First-principles data

[r2SCAN+rVV10] hexagonal Laves phase Os2Y: local spin moment on Os = 0.00 μB